When In3PTe3 [Pmn2_1, orthorhombic] is calculated with r2SCAN+rVV10, the n-type DOS effective mass is 0.10 m_0, the effective conduction band density of states (300 K) is 7.9e+17 per cm³, the energy offset of the second conduction band from the first is 0.57 eV, the hole effective mass is 0.52 m_0, the density of states effective mass of holes is 1.3 m_0 and the valence-band effective DOS at 300 K is 3.9e+19 per cm³.